| Compound | Space group | Method | Remark | Result |
|---|---|---|---|---|
| cesium barium iridium oxide (Cs2BaIrO4) | No. 119 | GGA-PBEsol | not the ground state | unit cell volume (Z = 2) 321.4 Å³; volume per atom 20.09 Å³ |
| CrMn2AlB4 | Pmmm | HSE | - | unit cell volume 65.18 Å³; number of atoms in the cell 8 |
| Pb2TeS | No. 166 | PET-OMAD-S (machine-learned potential) | - | unit cell volume (hexagonal axes) 353.1 Å³; number of formula units Z 3 |
| B2 SiRu | - | r²SCAN | - | unit cell volume 24.72 Å³; number of formula units Z 1 |
| iron cobalt silicide (FeCoSi4) | No. 227 | r²SCAN | - | unit cell volume (Z = 16) 1211 Å³; volume per atom 12.61 Å³ |
| Ni16AlSi7O32 | No. 8 | r2SCAN+U | - | unit cell volume (112 atoms) 1135 Å³ |
| CaGd15Ti15SiO48 | No. 1 | r2SCAN+U | - | unit cell volume (80 atoms) 938.4 Å³; volume per atom 11.73 Å³ |
| LiTlCeSe3 | P21/m | r2SCAN+rVV10 | - | unit cell volume 335.4 Å³; number of atoms in the cell 12 |
| CaCu2BS4 | No. 121 | r²SCAN | - | unit cell volume (16 atoms) 266.6 Å³ |
| intermetallic MnNi6Ga | No. 123 | GGA-PBEsol | - | unit cell volume (Z = 1) 86.88 Å³; volume per atom 10.86 Å³ |
| Gd3Mn2Ge3 | Cmcm | PBE+U | - | unit cell volume 675.2 Å³; number of formula units Z 4 |
| LaAgMgIn4 | P4/mmm | SOGGA | - | unit cell volume 169.9 Å³; number of formula units Z 1; volume per atom 24.27 Å³ |
| niobium iron silicide (Nb2Fe3Si) | No. 194 | r²SCAN | - | unit cell volume 160.6 Å³; number of atoms in the cell 12; volume per atom 13.38 Å³ |
| In2Al2N3Sb | No. 8 | r²SCAN | - | unit cell volume (Z = 2) 275.7 Å³ |
| gallium aluminum arsenide (GaAlAs2) | No. 8 | GGA-PBE | - | unit cell volume 188.7 Å³; number of formula units Z 2 |
| intermetallic WMo | No. 65 | r²SCAN | - | unit cell volume (12 atoms) 189.3 Å³ |